Computed values

Cd1 Cl6 Cr1 Na1 (P-31c) by r2SCAN+U+rVV10 → zz component of the Na electric-field-gradient tensor in its principal axis system -0.099 ×10²¹ V/m², (V_xx − V_yy)/V_zz at the Na site 0.01, size of the Na NMR quadrupolar coupling C_Q 0.249 MHz, frequency of the uppermost Na NQR line 0.125 MHz, zz component of the Cd electric-field-gradient tensor in its principal axis system 2.58 ×10²¹ V/m², (V_xx − V_yy)/V_zz at the Cd site 0.00
Mg1 Ni2 O4 (I4₁/amd) by r2SCAN+U → formation enthalpy -1.56 eV atom⁻¹
Pt2Cu5 (C2/m), neutral Cu vacancy, site 4i at 0.42 0 0.3, Cu-rich by r2SCAN → formation energy of the unrelaxed defect 1.28 eV, ΔM_net 0.0 μB
Ta2Nb4As3P3 (Imm2), neutral As vacancy (site 1 of 3), 48-atom cell by r2SCAN → electronic DOS in a window of about ±0.4 eV centered on the Fermi energy 0.283 states/eV per atom
Cu2AuBiSe4 (I-42m) by BEEF-vdW (remark: doubtful: the cell and its end members may not have kept one structure) → E_mix (ref. Cu₃BiSe₄ and Au₃BiSe₄, both I-42m) 6.232 meV/atom
Al1 Sc3 Se4 Te2 (C2) by MACE-MPA-0 (machine-learned potential) → volume per atom 26.8 Å³/atom
Cu3 Si1 Y2 (Pmm2) by r2SCAN → interband part of Im ε(ω) at a photon energy of 3 eV 6.1, interband part of Im ε(ω) at a photon energy of 5 eV 8.1
grossite (calcium dialuminate) by Boltzmann equation in r2SCAN → ratio of coherence conductivity κ_c to total lattice thermal conductivity κ_L at 600 K (BTE with the r2SCAN functional) 20.22 %, ratio of maximum to minimum directional lattice thermal conductivity at 600 K from the Boltzmann transport equation with the r2SCAN functional 1.53, lattice thermal conductivity along the least conductive direction at 600 K (BTE, r2SCAN) 4.24 W/mK, mean relative phonon linewidth at 600 K (BTE, r2SCAN) 2.54 %, r²SCAN-calculated mean κ_ph at 600 K 5.13 W/mK
N1 P1 V3 (Cmcm), (130) slab, P termination above V by r2SCAN → outward displacement of the outermost P atoms relative to the slab centre 0.09 Å
Mg24Zn7BeTe32 (P-43m) by HSEsol → formation enthalpy -0.89 eV atom⁻¹
Ag1 In4 Ta5 (P4/mmm), at 4 GPa by PBEsol (remark: doubtful) → reflectance (589 nm) 51.10 %, n(589 nm) 2.617, extinction coefficient κ (λ = 589 nm) 2.886
Cs1 In1 O2 (P6₃/mmc) by Boltzmann equation in r2SCAN → ratio of coherence conductivity κ_c to total lattice thermal conductivity κ_L at 300 K (BTE with the r2SCAN functional) 3.00 %, ratio of maximum to minimum directional lattice thermal conductivity at 300 K from the Boltzmann transport equation with the r2SCAN functional 1.43, lattice thermal conductivity along the least conductive direction at 300 K (BTE, r2SCAN) 5.10 W/mK, mean relative phonon linewidth at 300 K (BTE, r2SCAN) 3.40 %, r²SCAN-calculated mean κ_ph at 300 K 6.55 W/mK